Calculated properties

(102) SrGa2Si2O8 surface (P2_1/c, no. 14), GaO2 termination above Ga; DFT-r2SCAN; occupied surface-state energy relative to the VBM: 0.84 eV; isotropic part of the surface stress tensor (positive for tension): 0.2 N/m
(001) RbSm(CO3)2 surface (C2/c, no. 15), O termination above O and O; DFT-r2SCAN (remark: 4f levels left out); occupied surface-state energy relative to the VBM: 0.20 eV; isotropic part of the surface stress tensor (positive for tension): 1.2 N/m
(110) CsGaTe2 surface (C2/c, no. 15), GaTe2 termination above CsTe; r²SCAN+rVV10; occupied surface-state energy relative to the VBM: 0.11 eV; empty surface state depth below EC: 0.15 eV; isotropic part of the surface stress tensor (positive for tension): 0.0 N/m
(111) cubic lanthanum(III) oxide surface, 3 O termination above 3 O and 3 O; DFT-r2SCAN; occupied surface-state energy relative to the VBM: 0.34 eV; empty surface state depth below EC: 0.30 eV; isotropic part of the surface stress tensor (positive for tension): 0.4 N/m
NaGdO2 (I41/amd), (001) surface, ending in O over NaGd; DFT-r2SCAN; occupied surface-state energy relative to the VBM: 0.56 eV; empty surface state depth below EC: 0.85 eV; isotropic part of the surface stress tensor (positive for tension): 1.8 N/m
Y4TiO4Se4 (C2/m), (010) surface, ending in Se (out of Y4TiO4Se4) over Y4TiO4Se3 (out of Y4TiO4Se4) and Y4TiO4Se4; DFT-r2SCAN; occupied surface-state energy relative to the VBM: 0.38 eV; empty surface state depth below EC: 0.13 eV; isotropic part of the surface stress tensor (positive for tension): 0.7 N/m
Ni3Fe4(PO4)6 (P-1), (001) surface, ending in half a plane of O over FeO; r²SCAN+U; occupied surface-state energy relative to the VBM: 0.33 eV; isotropic part of the surface stress tensor (positive for tension): 0.3 N/m
(110) KHoP4O12 surface (C2/c, no. 15), O termination above Ho; DFT-r2SCAN (remark: 4f levels left out); occupied surface-state energy relative to the VBM: 0.44 eV; empty surface state depth below EC: 0.29 eV; isotropic part of the surface stress tensor (positive for tension): -0.4 N/m